First-principles data

AgGaSe2 (P-4m2) / DFT-HSE06 / unit-cell volume (4 atoms) 99.99 Å³
intermetallic Au₆In₅Bi (R32) / r2SCAN+SOC / unit-cell volume (hexagonal axes, 36 atoms) 819.7 Å³
GeS₄SbSc (R3m) / r2SCAN+rVV10 / unit-cell volume (hexagonal axes) 471.5 Å³ / number of formula units Z 3 / volume per atom 22.45 Å³
lanthanum tin nitride La₆Sn₃N₂ (I4/mmm) / DFT-r2SCAN / unit-cell volume 658.6 Å³ / number of atoms in the cell 22
Au₂MgMnN₂Ni₄ (I4/mmm) / OFR2 (remark: not the ground state) / unit-cell volume (20 atoms) 231.7 Å³
Y3Pt2 (R-3) / r2SCAN+rVV10 / unit-cell volume (hexagonal axes, 45 atoms) 1082 Å³ / volume per atom 24.05 Å³
BiBrCl₅InRb₂ (P1) / CAM-B3LYP / unit-cell volume (10 atoms) 379.6 Å³
intermetallic Pt₂CuAl (P2/m) / DFT-r2SCAN / unit-cell volume 56.74 Å³ / number of atoms in the cell 4
calcium beryllium fluoride CaBeF₄ (I4₁/a) / optPBE-vdW / unit-cell volume 270.0 Å³ / number of formula units Z 4 / volume per atom 11.25 Å³
Ti2Au3 (C2/m) / EAM (force field) / unit-cell volume (10 atoms) 177.8 Å³
calcium cobalt oxide CaCoO₃ (Imma) / DFT-r2SCAN / unit-cell volume (Z = 4) 205.2 Å³ / volume per atom 10.26 Å³
thallium bismuth telluride TlBiTe₂ (R3m) / PET-MAD-S 1.6 (machine-learned potential) / unit-cell volume (hexagonal axes, 12 atoms) 433.0 Å³ / volume per atom 36.08 Å³
FrAgO2 (Cmcm) / DFT-r2SCAN / unit-cell volume 407.0 Å³ / number of formula units Z 4
Br₆TeTl₂ (P4/mnc) / DFT-r2SCAN / unit-cell volume (Z = 2) 609.8 Å³
face-centered cubic Rh / optB88-vdW / unit-cell volume 56.13 Å³ / number of atoms in the cell 4
CNa₂O₃ (C2/m) / MACE-MPA-0 (machine-learned potential) / unit-cell volume (24 atoms) 294.0 Å³ / volume per atom 12.25 Å³
Na2BaPb (Pmmn) / DFT-r2SCAN / unit-cell volume (8 atoms) 295.0 Å³ / volume per atom 36.87 Å³
WMoSi4 (P2) / PET-OMat-S (machine-learned potential) / unit-cell volume (18 atoms) 244.3 Å³ / volume per atom 13.57 Å³
GeMo₃Nb₃Si (R3) / HISS / unit-cell volume (hexagonal axes) 369.8 Å³ / number of formula units Z 3
cesium nickel oxide Cs₂NiO₂ (I4/mmm) / DFT-PBEsol / unit-cell volume (10 atoms) 253.8 Å³
gold tin antimonide AuSnSb (P3m1) / DFT-HSE06 / unit-cell volume (Z = 1) 74.57 Å³ / volume per atom 24.86 Å³
MgB4 (Pnma) / DFT-HSE06 / unit-cell volume (Z = 4) 176.6 Å³
Sc2(SO4)3 (R-3c) / DFT-HSE06 / unit-cell volume (hexagonal axes, 102 atoms) 1517 Å³ / volume per atom 14.87 Å³
intermetallic TiMo₆ (R3̄m) / DFT-HSE06 / unit-cell volume (hexagonal axes) 323.3 Å³ / number of formula units Z 3 / volume per atom 15.39 Å³
Sr-åkermanite (MgO₇Si₂Sr₂) (P4̄2₁m) / r2SCAN0 / unit-cell volume (Z = 2) 327.1 Å³
TaBe2 (Fd-3m) / DFT-r2SCAN / unit-cell volume 275.8 Å³ / number of formula units Z 8
aluminum gallium selenide Al₃GaSe₈ (P1) / PET-OMat-S+D3(BJ) (machine-learned potential) / unit-cell volume 299.0 Å³ / number of formula units Z 1
ThIrZn (P-62m) / DFT-r2SCAN / unit-cell volume (9 atoms) 184.0 Å³
magnesium tantalum beryllium carbide Mg₂Ta₉Be₃₆C₂₈ (P4/mmm) / DFT-r2SCAN / unit-cell volume (75 atoms) 604.5 Å³ / volume per atom 8.060 Å³
FeS₂Sc₄Se (P2/m) / SevenNet-l3i5 (machine-learned potential) / unit-cell volume 150.5 Å³ / number of atoms in the cell 8
SbSc₂Te₅ (I4/mmm) / r2SCAN+rVV10 / unit-cell volume (Z = 2) 466.6 Å³ / volume per atom 29.16 Å³
hafnium zirconium niobium oxide Hf₂ZrNbO₈ (P2) / MACE-MPA-0 (machine-learned potential) / unit-cell volume (Z = 1) 170.0 Å³